DFT results

r²SCAN+rVV10 run on Bi3Se4Br (C2/m) finished: one-dimensional r.m.s. amplitude of vibration of bismuth atoms at 0 K = 0.039 Å, one-dimensional r.m.s. amplitude of vibration of selenium atoms at 0 K = 0.045 Å, one-dimensional r.m.s. amplitude of vibration of bromine atoms at 0 K = 0.054 Å
r²SCAN+rVV10 run on V2O5 (P21/m) finished: K0 = 66 GPa [measured: V2O5 (Pmmn): bulk modulus 50 GPa]
r2SCAN run on Co3Sn7 (Im-3m) finished: plasma frequency = 1.56 eV, √⟨v_F²⟩ = 2.64 ×10⁵ m/s, λ × ρ0 = 60.0 ×10⁻¹⁶ Ω m²
r2SCAN run on La7Mg5Hf3TaO24(1 0 1) surface (P1) finished: surface energy = 1.33 J m⁻²